Simulation summary

rhenium boride Re2B (I4/mcm, no. 140) by r2SCAN => cell volume V 137.9 Å³, number of formula units Z 4, volume per atom 11.49 Å³
potassium thorium fluoride K5Th2F13 (C2/m, no. 12) by r2SCAN => cell volume V 771.2 Å³, number of atoms in the cell 40
lithium niobium oxide Li4NbO4 (I4/m, no. 87) by PBEsol => cell volume V (18 atoms) 189.2 Å³
ZrNbAs2 (P-6m2) by r²SCAN+rVV10 => cell volume V 154.1 Å³, number of formula units Z 2
wurtzite HgSe (P63mc) by PBEsol (remark: doubtful: two programs disagree under PBEsol) => cell volume V (4 atoms) 116.2 Å³
Co3Ni intermetallic (Pm-3m, no. 221) by HISS (remark: doubtful: the cell isn't fully relaxed) => cell volume V 47.35 Å³, number of atoms in the cell 4, volume per atom 11.84 Å³
Pu2Br3F2 (C2/m, no. 12) by r²SCAN+U => cell volume V (Z = 2) 370.2 Å³
Pd2Co2GeSi (P-6m2, no. 187) by MACE-MPA-0 (machine-learned potential) (remark: not the ground state) => cell volume V 78.79 Å³, number of formula units Z 1
vanadium chromium carbide VCr2C2 (Cmcm, no. 63) by r2SCAN => cell volume V 192.4 Å³, number of atoms in the cell 20
ordered Hf0.25Ti0.75N (Pm-3m, no. 221) by r2SCAN => cell volume V 80.88 Å³, number of atoms in the cell 8
CaAu6Si2 (I4/mmm) by r2SCAN => cell volume V 329.9 Å³, number of atoms in the cell 18
titanium phosphide Ti8P9 (C2/m, no. 12) by r2SCAN => cell volume V (Z = 2) 557.3 Å³
SrCa4Mg intermetallic (P4/mmm, no. 123) by PBEsol => cell volume V (6 atoms) 234.5 Å³
Sr4Zn4Bi3AsF4 (I4mm) by HSE06 => cell volume V (32 atoms) 710.5 Å³
post-perovskite CaSnO3 by rigid-ion Morse (force field) => cell volume V 243.2 Å³, number of formula units Z 4, volume per atom 12.16 Å³
Mn3Co2PtIr2 (Fmm2) by PBEsol (remark: not the ground state) => cell volume V 393.6 Å³, number of formula units Z 4
tungsten rhenium telluride WReTe4 (P-6m2, no. 187) by rev-vdW-DF2 => cell volume V 153.7 Å³, number of formula units Z 1
TlFe(BO3)2 (R-3) by r2SCAN => cell volume V (hexagonal axes) 305.7 Å³, number of formula units Z 3
Ag2Zn2InGa intermetallic (Pm, no. 6) by PET-MAD-S 1.6 (machine-learned potential) => cell volume V 105.6 Å³, number of formula units Z 1
Sr2HfSnO6 (I4/m) by r2SCAN => cell volume V 269.0 Å³, number of formula units Z 2
PaCu4Al2 (I4/mmm) by r2SCAN => cell volume V 206.1 Å³, number of formula units Z 2
MnGa intermetallic (P2_1, no. 4) by r2SCAN => cell volume V (Z = 4) 119.1 Å³
Hg2Tl4Cl3F (C222, no. 21) by PET-MAD-S 1.6 (machine-learned potential) => cell volume V 670.9 Å³, number of atoms in the cell 20
ScHfN2 (P4/mmm) by PET-OMAD-S (machine-learned potential) => cell volume V (4 atoms) 44.72 Å³